{"formula": "chromium cobalt zinc carbide CrCo2ZnC", "sg": "P4/mmm", "xc": "r2SCAN", "mean Bader basin volume V_Bader of Cr [Å³]": 10.1, "mean Bader basin volume V_Bader of Co [Å³]": 11.3, "mean Bader basin volume V_Bader of Zn [Å³]": 13.3, "mean Bader basin volume V_Bader of C [Å³]": 8.7}
{"formula": "yttrium indium telluride YInTe2", "sg": "P3m1", "xc": "r²SCAN+rVV10", "formation energy from the elements [eV per atom]": -1.04}
{"formula": "Mg2Si", "sg": "Pnma", "xc": "r2SCAN", "lattice parameter a [Å]": 6.996, "cell parameter along the b axis [Å]": 4.195, "c lattice constant [Å]": 7.991}
{"formula": "Ni2P3O10", "sg": "P21/m", "xc": "r²SCAN+U", "average electron effective mass [mₑ]": 7.30}
{"formula": "CaCr3O(PO4)3", "sg": "P2_1/m", "xc": "r²SCAN+U", "magnetisation μ_0M [T]": 0.15}
{"formula": "titanium manganese nitride Ti4Mn4N", "sg": "Pmna", "xc": "r2SCAN", "theoretical density [g/cm³]": 5.82, "cohesive energy E_c [eV per atom]": 4.59, "DOS(E_F) [per eV per atom]": 0.70}
{"formula": "strontium zinc tin silicide Sr2Zn4SnSi3", "sg": "P-4m2", "case": "119Sn Mössbauer parameters", "xc": "r2SCAN", "Sn Mössbauer shift δ (w.r.t. CaSnO3 or SnO2) [mm/s]": 2.11, "quadrupolar splitting for Sn [mm/s]": 1.62, "main component V_zz of the EFG tensor at Sn [×10²¹ V/m²]": -19.5, "quadrupole asymmetry parameter for tin": 0.00}
{"formula": "Hf2Si on Si(111), with segregated Ga", "xc": "r2SCAN", "interface energy [J m-2]": 0.89}